DFT results

crystal & symmetry & theory & result \\
\hline
Rh$_{6}$WMg$_{5}$ & Immm & DFT (r2SCAN) & resistivity times mean free path along worst axis 21.2 ×10⁻¹⁶ Ω m² \\
Ga$_{4}$Ru$_{5}$Ti & P4/mmm & DFT (r2SCAN) & resistivity times mean free path along worst axis 14.5 ×10⁻¹⁶ Ω m²; spin polarisation of current 0.0 % \\